Crystal & Theory & Remark & Vibrational thermal conductivity at 600 K in the Allen–Feldman model [W/(m K)] \\
\hline
a-C₉₁H₉ (ρ = 2.276 g/cm³) & r2SCAN+rVV10 & a learned potential made the glass; this method failed its lab check; its conductivities tend to be low & 2.38 \\